{"compound": "HoOF", "space_group": "R-3m", "method": "HSE", "remark": "4f levels left out", "calculated least direct gap [eV]": 6.79}
{"compound": "Sn2SiGeC4", "space_group": "P3m1, no. 156", "system": "(2,2) superlattice", "method": "GGA-PBE", "volume [Å³ per atom]": 13.8}
{"compound": "NbTa2N3", "space_group": "R32, no. 155", "system": "(0001) biaxial strain, ε = +3.6%", "method": "AM05", "energy relative to the unstrained cell [meV/atom]": 63.22, "mean in-plane stress, positive in tension [GPa]": 25.34}
{"compound": "Na2ZnCl4", "space_group": "Pnma", "method": "r²SCAN", "net moment [μB per atom]": 0.00}